DFT results

crystal  space group  system  method  remark  result
NdBi2O4Br  P4/mmm  N_O center  r²SCAN with HSE06 band edges  -  ZPL (h⁺ capture at q = -1) 1.41 eV; structural relaxation energy after a defect of charge -1 captures a hole 0.92 eV; mean phonon energy of the q → q + 1 hole-capture transition with q = -1 36 meV; lower bound on the Huang–Rhys factor S for hole capture in charge state -1 25.6; classical barrier for nonradiative hole capture in charge state -1 0.07 eV
Au3Sb2  P-3m1  (11-20) surface plane, 9.9 Å thick film  PBEsol+D3(BJ)  doubtful: it includes the strain energy of another functional's geometry  E_surf 1.3 J/m^2
Ba2CuO2Cl  R-3m  -  PBEsol  -  lowest zone-center optical phonon frequency (negative if imaginary) 45.63 cm-1; average lattice thermal conductivity at 300 K 3.217 W m-1 K-1; lattice thermal conductivity perpendicular to the c axis at 300 K 3.523 W m-1 K-1; c-axis lattice thermal conductivity at 300 K 2.607 W m-1 K-1; average lattice thermal conductivity of the isotopically pure crystal at 300 K 3.236 W m-1 K-1
Y2NiPt  Amm2  -  r2SCAN  -  mean net atomic charge of Y from Bader analysis 1.63 e; mean net atomic charge of Ni from Bader analysis -1.27 e; mean net atomic charge of Pt from Bader analysis -1.99 e
BaSb2O6  Fddd  -  r2SCAN  -  abs(C_Q) for Sb 83.6 MHz; highest NQR transition frequency for Sb 23.0 MHz
InAsTe3  P2_1/m  conduction-band electrons  HSE06 + spin-orbit coupling  -  600 K Seebeck coefficient when doped to 1e+18 carriers per cubic centimeter -65 μV/K; 600 K Seebeck coefficient when doped to 1e+19 carriers per cubic centimeter -100 μV/K; 600 K Seebeck coefficient when doped to 1e+20 carriers per cubic centimeter -107 μV/K
Y4Ru3Ag  P4/mmm  -  r2SCAN  -  position of the reflectivity dip 390 nm; reflectance at the dip 36 %
AgNiSe2  R-3m  -  r²SCAN + spin-orbit coupling  -  Ni orbital moment for magnetization along the c axis 0.049 μ_B; m_orb(Ni) for M ∥ a 0.054 μ_B